Simulation summary

r2SCAN predicts that V$_3$GeN (Cmcm) has a C11 of 310 GPa, a C12 of 156 GPa, a C13 of 180 GPa, a C22 of 246 GPa, a C23 of 156 GPa and a C33 of 401 GPa.

rVV10 predicts that In$_2$AsP (P4/mmm) (+0.75% shear strain between [001] and [110]) has a DOS within ~0.2 eV of E$_F$ of 0.635 states/eV per atom.

r²SCAN+rVV10 gives CsRbSnSe3 (C2/m) an E$_{hull}$ of 0.0 meV atom⁻¹, a cohesive energy per atom of 3.29 eV per atom, a D$_{calc}$ of 4.24 g/cc and a formation enthalpy with spin-orbit coupling of -1.088 eV per atom.

r2SCAN predicts that Zn$_5$RhSc$_6$ (Cmmm) has an optical reflectivity R at 450 nm of 42 %, an optical reflectivity R at 550 nm of 46 %, an optical reflectivity R at 633 nm of 49 % and an optical reflectivity R at 650 nm of 49 %.

r2SCAN predicts that scandium oxyfluoride (P-6m2) has a D$_{calc}$ of 3.09 g/cc, a decomposition energy ΔE$_d$ (compound minus competing phases) of 214 meV atom⁻¹ and a cohesive energy per atom of 6.44 eV per atom.

r2SCAN predicts that Ti$_3$FeS$_6$ (R-3) has a bulk modulus K of 67 GPa.

r2SCAN predicts that Na2MgPdH6 (P4/mmm) has a mean atoms-in-molecules (AIM) basin volume for Na of 9.0 Å3, a mean atoms-in-molecules (AIM) basin volume for Mg of 5.8 Å3, a mean atoms-in-molecules (AIM) basin volume for Pd of 19.6 Å3 and a mean atoms-in-molecules (AIM) basin volume for H of 9.8 Å3.

PBEsol predicts that americium(II) iodide (P2$_1$/c) (remark: without LO-TO splitting) has a highest phonon wavenumber at q = 0 (without LO–TO splitting) of 116 1/cm.

LDA gives SnCl2 (C2/m) (+1.2% biaxial strain in the (100) plane) a minimum optical phonon frequency ω$_{min}$ at the Γ point (imaginary modes negative) of 37.23 1/cm.

HSE06 predicts that Sn$_3$BaO$_4$ (P-62c) has an atomic volume of 20 Å3/atom.

HSE06 gives a $\mathrm{N_{O}}$-$\mathrm{Al_{Sc}}$ pair in cubic scandium oxide a pairing energy ($\mathrm{Al_{Sc}}^{×}$ + $\mathrm{N_{O}}^{••••}$ ⇌ ($\mathrm{Al_{Sc}}$-$\mathrm{N_{O}}$)$^{••••}$, > 0 is attractive) of 0.87 eV, a pairing energy ($\mathrm{Al_{Sc}}^{×}$ + $\mathrm{N_{O}}^{••}$ ⇌ ($\mathrm{Al_{Sc}}$-$\mathrm{N_{O}}$)$^{••}$, > 0 is attractive) of 0.65 eV, a pairing energy ($\mathrm{Al_{Sc}}^{×}$ + $\mathrm{N_{O}}^{×}$ ⇌ ($\mathrm{Al_{Sc}}$-$\mathrm{N_{O}}$)$^{×}$, > 0 is attractive) of 0.14 eV and a pairing energy ($\mathrm{Al_{Sc}}^{×}$ + $\mathrm{N_{O}}$′ ⇌ ($\mathrm{Al_{Sc}}$-$\mathrm{N_{O}}$)′, > 0 is attractive) of -0.11 eV.

r2SCAN predicts that ScRaNaSi$_2$O$_7$ (P2$_1$/m) has a formation enthalpy of -3.2 eV per atom.